Computed values

| Crystal | Space group | Functional | Remark | Formation energy per atom [eV/atom] |
|---|---|---|---|---|
| Pd2BaGe | R-3m | BEEF-vdW | - | -0.64 |
| ordered Mg0.25Cd0.25Zn0.5S | Pc | r²SCAN+rVV10 | - | -1.09 |
| Ta4Pt4SiGe3 | Pm | BEEF-vdW | doubtful: it includes the strain energy of another functional's geometry | -0.43 |
| Pb(XeF2)3(AsF6)2 | C2/m | r²SCAN+rVV10 | - | -1.79 |
| La6Zn5 | Immm | r2SCAN | - | -0.26 |
| La2RhSi | P21/m | r2SCAN | - | -0.81 |
| PtPdNb | I4mm | PBEsol | - | -0.57 |
| 9R-BaGeO3 | - | SevenNet-0 (machine-learned potential) | - | -2.22 |
| Hf2In2O7 | C2/m | MACE-MPA-0 (machine-learned potential) | - | -2.68 |
| ordered Ge0.75Sn0.25 | P3m1 | PET-MAD-S 1.6 (machine-learned potential) | - | 0.06 |
| dehydroxylated pyrophyllite (Al2Si4O11) | - | MACE-MPA-0+D3(BJ) (machine-learned potential) | - | -3.03 |
| Sn2CuAu3Ag5 | Cm | PET-OMat-S (machine-learned potential) | - | -0.01 |